- ScUO4 in P21/c: r²SCAN+U energy above the convex hull 13 meV/atom, density 7.03 g/cc
- ordered Rb₀.₅Li₀.₅AcS₂ in Cmcm, no. 63: r²SCAN+rVV10 energy above the convex hull 26 meV/atom, atomization energy per atom 4.96 eV per atom, density 4.78 g/cc, formation energy per atom including spin-orbit coupling -2.149 eV per atom
- 36H-SiC: r2SCAN meta-GGA energy above the convex hull 0.0 meV/atom, atomization energy per atom 6.44 eV per atom, density 3.22 g/cc; vs expt.: SiC (phase not stated): density = 3.2 g/cm³ (fiber); SiC (zincblende, F-43m): cohesive energy = 6.15 eV per atom
- La2CuInSe5 in Pnma: r2SCAN meta-GGA energy above the convex hull 0.0 meV/atom, atomization energy per atom 4.53 eV per atom, density 6.40 g/cc
- Ba₅Eu₈Zn₄O₂₁ in I4/m, no. 87: r2SCAN meta-GGA energy above the convex hull 0.0 meV/atom, atomization energy per atom 5.21 eV per atom, density 7.37 g/cc
- C₄H₁₂I₅N in C2/c, no. 15: r²SCAN+rVV10 energy above the convex hull 72 meV/atom, atomization energy per atom 3.41 eV per atom, density 3.24 g/cc, formation energy per atom including spin-orbit coupling -0.183 eV per atom
- CsPaB2O6 in Pmn21: r2SCAN meta-GGA energy above the convex hull 7 meV/atom, atomization energy per atom 6.65 eV per atom, density 4.66 g/cc, formation energy per atom including spin-orbit coupling -3.010 eV per atom
- 2H-MoSeS: r²SCAN+rVV10 energy above the convex hull 6 meV/atom, atomization energy per atom 4.79 eV per atom, density 5.95 g/cc
- Ba₃InPu₂O₉ in P1, no. 1: r²SCAN+U energy above the convex hull 18 meV/atom, density 7.94 g/cc
- Ga(SeH)Se in Pna21: r2SCAN meta-GGA energy above the convex hull 13 meV/atom, atomization energy per atom 2.99 eV per atom, density 4.20 g/cc
- AcH₂F₆ in C2/m, no. 12: r2SCAN meta-GGA energy above the convex hull 88 meV/atom, atomization energy per atom 4.21 eV per atom, density 5.02 g/cc, formation energy per atom including spin-orbit coupling -2.709 eV per atom
- RaPbI₄ in C2/m, no. 12: r²SCAN+rVV10 energy above the convex hull 84 meV/atom, atomization energy per atom 3.08 eV per atom, density 5.38 g/cc, formation energy per atom including spin-orbit coupling -1.261 eV per atom
- Tl2Sr(SeO3)2 in C2/m: r²SCAN+rVV10 energy above the convex hull 55 meV/atom, atomization energy per atom 4.06 eV per atom, density 6.17 g/cc, formation energy per atom including spin-orbit coupling -1.382 eV per atom
- Tl₄HgPu₃O₁₂ in C2/m, no. 12: r²SCAN+U energy above the convex hull 199 meV/atom, density 9.81 g/cc
- C₂₆H₃₀N₈O₆S₂ in P1̄, no. 2: r²SCAN+rVV10 energy above the convex hull 179 meV/atom, atomization energy per atom 4.85 eV per atom, density 1.52 g/cc
- ZnIn₂Cl₂F₂ in C2/m, no. 12: r²SCAN+rVV10 energy above the convex hull 16 meV/atom, atomization energy per atom 3.31 eV per atom, density 4.58 g/cc
- RbKCeBr₆ in P3̄1c, no. 163: r²SCAN+rVV10 energy above the convex hull 48 meV/atom, atomization energy per atom 3.53 eV per atom, density 3.41 g/cc
- C₁₁H₁₀Cl₂N₂NiO in P1̄, no. 2: r²SCAN+rVV10 energy above the convex hull 270 meV/atom, atomization energy per atom 4.91 eV per atom, density 1.82 g/cc
- Cs₂Pu₃O₈(TeO₃)₂ in P1̄, no. 2: r²SCAN+U energy above the convex hull 65 meV/atom, density 6.03 g/cc
- CAs₂O₅ in P1, no. 1: r²SCAN+rVV10 energy above the convex hull 57 meV/atom, atomization energy per atom 4.78 eV per atom, density 3.60 g/cc
- Ho₃Co₁₁B₄ in P6/mmm, no. 191: r2SCAN meta-GGA energy above the convex hull 33 meV/atom, density 9.39 g/cc, non-4f contribution to the total magnetic moment 10.40 μB per formula unit
- Zn₄MnOS₄ in Cm, no. 8: r2SCAN meta-GGA energy above the convex hull 91 meV/atom, atomization energy per atom 3.45 eV per atom, density 4.24 g/cc
- Ca₂(O₂)F₂ in C2/m, no. 12: r2SCAN meta-GGA energy above the convex hull 5 meV/atom, atomization energy per atom 5.13 eV per atom, density 3.18 g/cc
- Ca₃UNp₂N₆ in C2/m, no. 12: r2SCAN meta-GGA energy above the convex hull 11 meV/atom, atomization energy per atom 5.65 eV per atom, density 8.30 g/cc